Crystal; Space group; System; Method; Work function [eV]
Bi2RhCa; No. 129; (101) surface, d_slab = 8.2 Å; DFT-LDA; 4.24